First-principles data

At the rev-vdW-DF2 level, BiSnSbS4 in R3m, No. 160 shows a volume of the conventional unit cell (hexagonal axes, 21 atoms) of 517.1 Å³.